Calculated properties

hybrid DFT (HSE06) gives barium superoxide (space group C2) a calculated band gap of 2.34 eV.
DFT-PBEsol gives Ti4Nb2GaAlH2 (space group Amm2) a calculated band gap of 0.00 eV.
hybrid DFT (HSE06) predicts that FrCs₂I₃Br₆ (space group C2/m) has a calculated band gap of 2.87 eV.
hybrid DFT (HSE06) predicts that K6MgCl8 (space group Fm-3m) has a calculated band gap of 6.26 eV.
hybrid DFT (HSE06) predicts that the (112̄0) face of V₃WAl₂C₂ (space group P3m1) (7.3 Å thin film) has a calculated band gap of 0.00 eV.
hybrid DFT (HSE06) predicts that Na₂Pb₃UTe₆ (space group C2/m) has a calculated band gap of 1.35 eV.
hybrid DFT (HSE06) predicts that α-ZnP2O6 (space group C2/c) has a calculated band gap of 7.15 eV.
sX-LDA predicts that Na₃VTe₄ (space group R3m) (pressure: 3 GPa) has a calculated band gap of 0.62 eV.
HISS+SOC gives Cu4C4N4SeS3 (space group R3m) a calculated band gap of 3.89 eV.
hybrid DFT (HSE06) predicts that LiSc₂SbO₆ (space group R3) has a calculated band gap of 5.65 eV.
DFT-PBEsol gives NaBaYWO₆ (space group F4̄3m) a calculated band gap of 2.46 eV.
DD-RSH-CAM predicts that CsNa2LaI6 (space group R3) has a calculated band gap of 5.75 eV.